Calculated properties

r²SCAN+rVV10 run on Pt3Sn(111) on HfSiO4(101) (zircon structure) finished: spacing = 2.25 Å
r²SCAN+rVV10 run on RuAl(110) coating on ThH2-type Pt2Si(112) finished: spacing = 2.05 Å
r²SCAN+rVV10 run on Rh(111) coating on ZrO2(101) (tetragonal zirconia type) finished: spacing = 2.00 Å
r²SCAN+rVV10 run on Pd(001) coating on ZrO2(001) (baddeleyite type) finished: spacing = 1.58 Å